First-principles data

HSE06 hybrid DFT predicts that PuTl3 (space group Pm-3m) has a net magnetic moment of 0.00 μB/formula unit.
r2SCAN meta-GGA gives Zr4CoN2 (space group Cmcm) a total magnetization per formula unit of 0.00 μB.
r2SCAN meta-GGA gives Na3CrCl6 (space group P-31c) a net magnetic moment of 3.0 μB/formula unit.
HSE06 hybrid DFT predicts that Mn2ZnC (space group R-3m) has a net magnetic moment of 5.35 μB per formula unit.
r²SCAN+rVV10 predicts that Na4BaSb2 (space group R-3m) has a magnetic moment of 0.00 μB per formula unit.
WC gives Ta2VFe (space group P4/mmm) a total magnetic moment of 0.23 μB/formula unit.
r²SCAN+rVV10 predicts that Ca2Pb(TeO3)3 (space group P2_1/c) has a net moment per formula unit of 0.00 μB.
LAK predicts that MnNiAgAl (space group P4mm) (remark: another spin order may be lower) has a net moment of 3.43 μB/formula unit.